Calculated properties

- Sc2Co3Sn (space group P63/mmc): r2SCAN+SOC orbital magnetic moment of cobalt with spins along c 0.067 Bohr magnetons, orbital magnetic moment of tin with spins along c 0.001 Bohr magnetons, Co orbital moment for magnetization along the a axis 0.071 Bohr magnetons, Sn orbital moment for magnetization along the a axis 0.002 Bohr magnetons